Formula, Symmetry, Theory, Lowest optical phonon frequency at Γ (imaginary shown as negative) [1/cm], Linear CTE α_avg (300 K) [ppm/°C], Grüneisen parameter at 300 K, Isobaric heat capacity Cp at T = 300 K [J/(mol K)], Absolute entropy at 298.15 K [J/(mol K)]
RuAl₇, "P4/mmm, No. 123", r²SCAN, 105.5, 13.34, 1.928, 184.16, 206.24
CuNb₂Sb₃, "P4̄m2, No. 115", r²SCAN, 91.27, 9.523, 1.811, 147.00, 208.02